crystal; symmetry; theory; result
tetragonal YAuZnAl₂; I4mm; HSE12s; unit cell volume (Z = 2) 191.9 Å³
Sr2ZrHfO6; P21/c; PBEsol; "unit cell volume 272.0 Å³; number of formula units Z 2; volume per atom 13.60 Å³"
hexagonal Zr₂CAs; P6₃/mmc; r2SCAN+rVV10; "unit cell volume (Z = 2) 131.1 Å³; volume per atom 16.39 Å³"
MgZnO2; R-3m; PBEsol; "unit cell volume (hexagonal axes) 114.3 Å³; number of formula units Z 3"